IrRh$_{2}$Hf (P4/mmm, no. 123)
functional: r²SCAN
Drude plasma frequency: 6.17 eV
Fermi-surface rms average of v$_{F}$: 5.59 ×10⁵ m/s
ρ$_{0λ}$ product: 7.69 ×10⁻¹⁶ Ω m²
min. plasma freq.: 5.93 eV
maximum Drude plasma frequency: 6.61 eV
product of resistivity and electron mean free path along the most favourable axis: 6.83 ×10⁻¹⁶ Ω m²

Cu$_{2}$RhSc$_{8}$ (C2/m, no. 12)
functional: r²SCAN
Drude plasma frequency: 1.32 eV
Fermi-surface rms average of v$_{F}$: 1.76 ×10⁵ m/s
ρ$_{0λ}$ product: 53.7 ×10⁻¹⁶ Ω m²
min. plasma freq.: 1.15 eV
maximum Drude plasma frequency: 1.40 eV
product of resistivity and electron mean free path along the most favourable axis: 44.1 ×10⁻¹⁶ Ω m²